[r²SCAN+rVV10] pyrochlore Bi2Ir2O7(100)/SiO2(001) [P4_12_12] stack: shortest nearest-neighbour distance across the interface = 1.60 angstrom, interface dipole potential step ΔV = -3.10 eV
[r²SCAN shifted to the HSE06 gap + spin-orbit coupling] rhombohedral Tl2BaTe2 (No. 166): theoretical E_onset − Eg = 0.14 eV, direct absorption onset at α = 10 μm⁻¹ = 2.22 eV, linear absorption coefficient (direct transitions, 589 nm) = 7.2 per μm, photovoltaic efficiency limit of a 0.5 μm film from direct optical transitions = 27.1 %
[r2SCAN] monoclinic Sc8SbTe3 (No. 6): net spin moment = 0.1 μ_B/atom
[r²SCAN+rVV10] monoclinic Y4GaTe2Se (No. 10): elastic stiffness C11 = 118 GPa, elastic stiffness C12 = 36.4 GPa, elastic stiffness C13 = 45.1 GPa, elastic stiffness C22 = 108 GPa, elastic stiffness C23 = 50.9 GPa, elastic stiffness C33 = 107 GPa
[M08-HX] rock-salt YN, +2.4% shear strain between [001] and [110]: theoretical VBM–CBM gap = 3.3 eV [experiment: unstrained YN (Fm-3m): band gap 1.5 eV]
[HSE06] GeRuS (Pmn21): theoretical VBM–CBM gap = 1.4 eV
[r2SCAN] SrLaSi3 (Cmcm): mass per unit volume = 4.33 g/cm^3
[r²SCAN with HSE06 band edges] fergusonite YNbO4, Mg(Y): number of unpaired electrons (q = +3) = 0.00, number of unpaired electrons (q = +2) = 1, number of unpaired electrons (q = +1) = 0.00, number of unpaired electrons (q = -1) = 0.00